Computed values

1. triclinic CuAgHgGeSe3Te (P1): HISS volume of the unit cell (8 atoms) 207.5 Å³
2. PtNi2CuAl4 (P4mm): r2SCAN cell volume V (Z = 1) 101.6 Å³
3. orthorhombic intermetallic Mn3Co3Ga2 (Pmmm): r2SCAN unit cell volume 102.1 Å³, number of atoms in the cell 8
4. monoclinic Ag2In2TeSe3 (C2): r2SCAN conventional cell volume (16 atoms) 471.9 Å³, volume per atom 29.50 Å³
5. In2GaAlP4 (P3m1): optB88-vdW unit cell volume 190.2 Å³, number of atoms in the cell 8
6. rhombohedral MgMnC2O6 (R-3): HSE06 unit-cell volume (hexagonal axes) 295.4 Å³, number of formula units Z 3
7. monoclinic sodium gold sulfide (NaAuS2) (C2/m): vdW-DF cell volume V (Z = 2) 197.3 Å³
8. monoclinic molybdenum gallium aluminum boride (Mo4GaAlB4) (P2/c): r2SCAN unit cell volume 221.0 Å³, number of formula units Z 2
9. SiSn (R3m): MS1 volume of the conventional unit cell (hexagonal axes) 1149 Å³, number of atoms in the cell 42, volume per atom 27.35 Å³
10. orthorhombic intermetallic Mo2CoNi (Pmm2): r2SCAN unit-cell volume 51.64 Å³, number of atoms in the cell 4
11. Na2HgF4 (C2/m): SevenNet-0 (machine-learned potential) unit-cell volume 219.6 Å³, number of formula units Z 2
12. trigonal strontium zinc manganese fluoride (Sr7ZnMn16F48) (P-31m): HSE06 unit cell volume (72 atoms) 1080 Å³
13. monoclinic intermetallic Fe4Co3Ni (P2/m): r2SCAN cell volume 182.9 Å³, number of formula units Z 2
14. 3R-niobium(IV) sulfide (R3m): PBE+D3(BJ) volume of the unit cell (hexagonal axes) 166.7 Å³, number of atoms in the cell 9, volume per atom 18.52 Å³
15. Ca3AgMg2 (P4/mmm): HSE06 unit cell volume (6 atoms) 179.3 Å³
16. monoclinic iron vanadium sulfide (Fe2VS4) (Pc): r2SCAN+rVV10 unit-cell volume 233.2 Å³, number of atoms in the cell 14, volume per atom 16.66 Å³
17. monoclinic lithium bismuth zinc oxide (Li3BiZn2O6) (C2/m): r2SCAN+rVV10 unit cell volume (24 atoms) 238.1 Å³
18. tetragonal intermetallic TiPt7 (I4/mmm): PBEsol volume of the conventional unit cell (16 atoms) 238.4 Å³
19. TiOBr (Pmmn): PBE+D3(BJ) volume of the conventional unit cell 106.2 Å³, number of formula units Z 2
20. orthorhombic iron chromium rhodium oxide (FeCrRhO4) (Imma): r2SCAN+U unit-cell volume 304.4 Å³, number of atoms in the cell 28
21. monoclinic manganese zirconium selenide (MnZrSe3) (P21/m): r2SCAN+rVV10 volume of the unit cell 463.8 Å³, number of formula units Z 4, volume per atom 23.19 Å³
22. monoclinic potassium silver sulfide (KAg3S2) (C2/m): r2SCAN+rVV10 volume of the conventional unit cell (Z = 4) 519.4 Å³
23. SrAu2 (Fd-3m): r2SCAN cell volume V 553.3 Å³, number of atoms in the cell 24
24. trigonal SrIrPH (P3m1): r2SCAN+rVV10 volume of the conventional unit cell 67.00 Å³, number of formula units Z 1
25. trigonal Cu2ZnSiO4 (P-3m1): PBEsol unit cell volume 84.59 Å³, number of formula units Z 1
26. cubic scandium carbide (Sc4C3) (I-43d): PBEsol unit cell volume (Z = 4) 363.1 Å³
27. rhombohedral Sb4Te2S (R-3m): r2SCAN+rVV10 unit cell volume (hexagonal axes) 638.8 Å³, number of formula units Z 3
28. Ge3SiO8 (Cmmm): r2SCAN cell volume 213.8 Å³, number of formula units Z 2
29. monoclinic intermetallic TaV2Mo8 (C2/m): r2SCAN volume of the unit cell 338.1 Å³, number of formula units Z 2, volume per atom 15.37 Å³
30. tetragonal technetium silicide (Tc5Si3) (P4/mmm): r2SCAN unit-cell volume (Z = 1) 105.8 Å³
31. rhombohedral tin germanide (SnGe7) (R3m): GFN1-xTB (tight binding) volume of the conventional unit cell (hexagonal axes) 606.4 Å³, number of formula units Z 3, volume per atom 25.26 Å³
32. monoclinic Na2ZrGeSe4 (P2/c): r2SCAN+rVV10 unit cell volume (16 atoms) 371.7 Å³, volume per atom 23.23 Å³